Calculated properties

When DyCu4Al8 [I4/mmm] is calculated with r²SCAN, the mass per unit volume is 5.41 g/cm^3, the energy relative to competing phases is -8 meV/atom and the electronic density of states at the Fermi level N(EF) is 0.25 per eV per atom.
We ran r²SCAN on HfPd2Zn [I4/mmm] and found that its reflectance at 450 nm is 48 %, its reflectance at 550 nm is 50 %, its reflectance at 633 nm is 52 % and its reflectance at 650 nm is 52 %.
We ran r2SCAN with HSE06 band edges on antimony on the tin site in kiddcreekite (Cu6SnWS8) (in the growth that favours it most) and found that its ΔHf (EF = E_VBM + Eg/2) is 0.18 eV.
When GdOsB4 [Pbam] is calculated with r²SCAN, the magnetization M is 0.00 Bohr magnetons per atom.
When NaLi4Pa3Se8 [R-3m] is calculated with r²SCAN, the magnetization M is 0.25 Bohr magnetons per atom.
When YBiTe3 [R3m] is calculated with r2SCAN+rVV10, the Vzz at the Y nucleus is 0.45 ×10²¹ V/m², the electric field gradient asymmetry η at the yttrium nucleus is 0.00, the Vzz at the Bi nucleus is 2.01 ×10²¹ V/m², the electric field gradient asymmetry η at the bismuth nucleus is 0.00, the Bi quadrupolar coupling constant CQ (absolute value) is 20.5 MHz and the max. NQR freq. (Bi) is 3.42 MHz.
When niobium on the lanthanum site in a-O-La-Si (18.2 at.% La and 18.2 at.% Si, balance O) (mean over sites) is calculated with HSE (remark: this method failed its lab check; a learned potential made the glass), the E(2+/1+) - E_VBM is 3.26 eV, the E_CBM - E(2+/1+) is 2.57 eV, the E(1+/0) - E_VBM is 4.13 eV, the E_CBM - E(1+/0) is 1.71 eV, the E(0/1−) - E_VBM is 4.90 eV and the E_CBM - E(0/1−) is 0.93 eV.
We ran r2SCAN+rVV10 with HSE06 band edges on a PbSe(111)/CsO(010) junction and found that its valence band offset (PbSe relative to CsO) is 0.335 eV and its conduction band offset (PbSe relative to CsO) is -2.58 eV.
We ran r²SCAN on CoPt3 [Pmmm] and found that its density of states at the Fermi level with spin-orbit coupling is 0.91 per eV per atom and its cohesive energy Ec including the spin-orbit interaction is 5.09 eV atom⁻¹.
We ran r2SCAN+rVV10 on AgCu2ThCl8 [P-1] and found that its closest Cu–Cl contact distance is 2.24 Å, its closest Ag–Cl contact distance is 2.65 Å and its closest Th–Cl contact distance is 2.66 Å.
We ran r²SCAN on Cu3Au [P6_3/mmc] and found that its density of states at the Fermi level with spin-orbit coupling is 0.31 per eV per atom.
When FeIr3 [Pm-3m] (at 300 K) is calculated with r²SCAN, the frequency at 50% cumulative lattice thermal conductivity is 78 cm-1 and the frequency at 90% cumulative lattice thermal conductivity is 143 cm-1.
We ran r²SCAN on ferroelectric RbH2PO4 and found that its vibrational free energy F_vib at T = 50 K is 134 meV/atom, its vibrational free energy F_vib at T = 100 K is 131 meV/atom, its vibrational free energy F_vib at T = 200 K is 121 meV/atom, its vibrational free energy F_vib at T = 298 K is 106 meV/atom, its vibrational free energy F_vib at T = 600 K is 31 meV/atom and its vibrational free energy F_vib at T = 1000 K is -112 meV/atom.
We ran r²SCAN on Cr2GeC MAX phase and found that its imaginary part of the interband dielectric function at 3 eV is 13 and its imaginary part of the interband dielectric function at 5 eV is 11.
We ran r²SCAN on Ba3MgGeN4 [Pnna] and found that its αe is 1.50, its polaron binding energy E_pol (electron) is 65 meV, its electron polaron effective mass is 0.58 m_0 and its mean longitudinal optical phonon energy is 43 meV.
When Li3PaSn2Se6 [C2/m] is calculated with r2SCAN + SOC, the valence-band spin-splitting energy is 0.00 meV, the spin-splitting coefficient αVB is 0.00 eV Å, the spin-orbit-induced spin splitting in the conduction band is 0.00 meV and the SOC-induced spin-splitting parameter α (conduction band) is 0.00 eV Å.
When AuCr2S4 [Fd-3m] is calculated with r²SCAN, the lightness (L*) is 65, the CIE a* is -2, the CIELAB b* is -2 and the chroma in the CIE L*a*b* colour space is 2.
When the (0001) facet of Co3InSn2 [P6/mmm] is calculated with r²SCAN (remark: on (0001), O next to Co and Sn, H to Co), the dissociation barrier of adsorbed H2O (r2SCAN) is 0.70 eV, the r2SCAN E_act for surface dissociation of H2O (gas-phase initial state) is 0.47 eV and the transition-state (TS) energy for H2O splitting at the r2SCAN level is 0.474 eV.
We ran GGA-PBEsol on Pd3Cd [P6_3/mmc] and found that its calculated band-gap energy is 0.00 eV.
We ran r²SCAN on SmPtGe2 [Immm] and found that its formation enthalpy is -0.97 eV atom⁻¹.
When TaMn3 [P3m1] is calculated with GGA-PBEsol (remark: 28% if the elements aren't told apart), the fraction of the Wulff shape covered by the predominant {hkl} family is 18 %.
We ran r²SCAN on PbCl2F [I4/mmm] and found that its electron effective mass m* is 0.28 m_0.
We ran r²SCAN on Ba3Pd8Pt [R-3m] and found that its reflectance at 450 nm is 50 %, its reflectance at 550 nm is 51 %, its reflectance at 633 nm is 51 % and its reflectance at 650 nm is 51 %.
We ran r2SCAN+rVV10 on Li8NpTe6 [R-3] and found that its magnitude of the Np spin magnetic moment with spin-orbit coupling is 3.10 μB.
When WPtSe2Te2 [P-3m1] is calculated with HSE (remark: doubtful: it includes the strain energy of another functional's geometry), the formation enthalpy is -0.17 eV atom⁻¹.
We ran vdW-DF3-opt1 on ordered Hg0.5Zn0.5Se0.625S0.375 [P1] and found that its alloy formation enthalpy from the Pna21 parent compounds HgZnS2 and HgZnSe2 is 1.656 meV/atom.
We ran r²SCAN on SrPd2SnP [P4/nmm] and found that its (ρλ)_max (worst transport axis) is 14.9 ×10⁻¹⁶ Ω m².
We ran r²SCAN on ZrSiTe [P4/nmm] and found that its maximum phonon energy is 42 meV.
We ran r2SCAN+U on alpha-NaCoO2 and found that its specific heat capacity at constant volume cV (T = 298 K) is 0.635 J g⁻¹ K⁻¹.
We ran PET-OMat-S (machine-learned potential) on CaNiCuSi [P6_3mc] and found that its formation enthalpy is -0.43 eV atom⁻¹.
We ran r2SCAN+rVV10 on C10H10Br4I2N2O2U [P-1] and found that its electron occupation of the 5f subshell per uranium atom is 2.8, its occupied U 5f band centre relative to the VBM is -1.82 eV, its electron occupation of the 2p subshell per carbon atom is 2.7, its occupied C 2p band centre relative to the VBM is -5.14 eV, its electron occupation of the 2p subshell per oxygen atom is 4.3 and its occupied O 2p band centre relative to the VBM is -2.92 eV.
We ran r²SCAN on ordered Mg1.5Zn0.5Ga [Ibam] and found that its absorption cross section per particle volume (C_abs/V) for a small sphere immersed in water, 400 to 700 nm is 6.6 μm²/μm³ and its absorption cross section per particle volume (C_abs/V) for a small sphere immersed in water, 700 to 1350 nm is 4.3 μm²/μm³.